Q: What does LDA give for tetragonal LaOs2Cd2C (P4/mmm)?
A: The conventional cell volume (Z = 1) is 103.3 Å³.

Task: estimate the PBEsol result for orthorhombic Au6InGe (Cmmm).
Answer: conventional cell volume 288.1 Å³ and number of atoms in the cell 16

Task: estimate the MACE-MPA-0 (machine-learned potential) result for trigonal PbSbAsO6 (P312).
Answer: conventional cell volume 128.4 Å³, number of formula units Z 1 and volume per atom 14.27 Å³

Q: What does r2SCAN give for tetragonal YBeSi (I41md)?
A: The conventional cell volume is 210.1 Å³ and the number of formula units Z is 4.

Q: What does PBE+D3(BJ) give for cubic CsO4Cl?
A: The conventional cell volume is 504.4 Å³, the number of atoms in the cell is 24 and the volume per atom is 21.02 Å³.

Task: estimate the PBEsol result for orthorhombic ZrPtSi2 (Pmn21).
Answer: conventional cell volume 123.7 Å³ and number of atoms in the cell 8

Q: What does HSE06 give for tetragonal CaMgPt2Al (I-4m2)?
A: The conventional cell volume is 195.5 Å³ and the number of atoms in the cell is 10.

Q: What does PBEsol give for rhombohedral Sc4Rh2CoPd (R-3m)?
A: The conventional cell volume (hexagonal axes) is 386.2 Å³, the number of atoms in the cell is 24 and the volume per atom is 16.09 Å³.